First-principles data

DFT-r2SCAN gives barium magnesium oxide (BaMgO2) [P3121] a minimum anti-site pair energy of 3.19 eV.
DFT-r2SCAN gives Mg2HgTe3 [Cc] a minimum anti-site pair energy of -0.02 eV.
r²SCAN+U predicts that zinc iron vanadium oxide (Zn2FeV3O11) [P-1] has a minimum anti-site pair energy of 0.07 eV.
DFT-r2SCAN predicts that hafnium aluminum carbide (Hf3Al3C) [Fd-3m] has a minimum anti-site pair energy of 2.77 eV.